{"compound": "FePt2Ni", "space_group": "#123", "method": "PET-OMat-S (machine-learned potential)", "cell volume V (Z = 1) [Å³]": 54.68}
{"compound": "W3MoO12", "space_group": "#38", "method": "GGA-PBEsol", "conventional cell volume (32 atoms) [Å³]": 445.7}
{"compound": "Sn4SeTe3", "space_group": "#166", "method": "r²SCAN", "volume of the conventional unit cell (hexagonal axes) [Å³]": 743.1, "number of formula units Z": 3}
{"compound": "yttrium nickel borocarbide", "space_group": "#139", "method": "GGA-PBE", "unit cell volume (Z = 2) [Å³]": 130.8}
{"compound": "Zr2MoCu", "space_group": "Fm-3m", "method": "GGA-PBEsol", "cell volume V [Å³]": 278.8, "number of atoms in the cell": 16, "volume per atom [Å³]": 17.42}
{"compound": "Sr2N2Cl", "space_group": "#15", "method": "r2SCAN+D3(BJ)-ATM", "volume of the conventional unit cell [Å³]": 392.5, "number of atoms in the cell": 20}
{"compound": "sodium beryllate", "space_group": "#72", "method": "r²SCAN", "cell volume (20 atoms) [Å³]": 202.4}
{"compound": "Ta2W2CN3", "space_group": "#44", "method": "PET-OMat-S (machine-learned potential)", "volume of the conventional unit cell (Z = 2) [Å³]": 171.8, "volume per atom [Å³]": 10.74}
{"compound": "In4Hf3O12", "space_group": "#1", "method": "GGA-PBEsol", "unit cell volume [Å³]": 230.9, "number of atoms in the cell": 19, "volume per atom [Å³]": 12.15}
{"compound": "BaSrAg5Al5", "space_group": "Amm2", "method": "r²SCAN", "cell volume V (24 atoms) [Å³]": 521.3}
{"compound": "Ga19Sn5IrO40", "space_group": "Cm", "method": "r2SCANh", "unit cell volume [Å³]": 1495, "number of atoms in the cell": 130, "volume per atom [Å³]": 11.50}
{"compound": "melilite-type Be2Y2SiO7", "method": "SevenNet-0 (machine-learned potential)", "unit cell volume [Å³]": 259.3, "number of formula units Z": 2}